non-crystalline germanium-sulfur (21 at.% Ge and 79 at.% S) by r²SCAN+rVV10 (remark: a learned potential made the glass) => material density 2.438 g cm⁻³, E-modulus 10.398 GPa, mean coordination number 2.420, bond length averaged over all bonds 2.183 Å, formation energy -0.154 eV per atom